Computed values

Formula	Theory	Result
In0.1875Al0.1875Ga0.625As0.3125Sb0.6875/In0.5Al0.0625Ga0.4375Sb interface, strained to GaSb (001)	HSE06 + spin-orbit coupling	CBO (second layer relative to the first layer) 0.113 eV; VBO (first layer relative to the second layer) -0.325 eV; calculated band gap of the first layer 0.607 eV; calculated band gap of the second layer 0.396 eV
β-In0.5Ga1.5O3/β-In0.25Ga1.75O3 interface, strained to β-In0.5Ga1.5O3 (010)	a dielectric-dependent hybrid + spin-orbit coupling	CBO (second layer relative to the first layer) 0.173 eV; calculated band gap of the first layer 4.401 eV; calculated band gap of the second layer 4.590 eV
In0.125Al0.1875Ga0.6875As0.125P0.875/Al0.6875Ga0.3125P interface, strained to GaAs (001)	HSE06 + spin-orbit coupling	CBO (second layer relative to the first layer) -0.303 eV; VBO (first layer relative to the second layer) 0.291 eV; calculated band gap of the first layer 1.851 eV; calculated band gap of the second layer 1.838 eV
In0.6875Ga0.3125As/In0.625Al0.1875Ga0.1875As interface, strained to In0.375Al0.625As (001)	HSE06 + spin-orbit coupling	CBO (second layer relative to the first layer) 0.244 eV; VBO (first layer relative to the second layer) 0.138 eV; calculated band gap of the first layer 0.493 eV; calculated band gap of the second layer 0.876 eV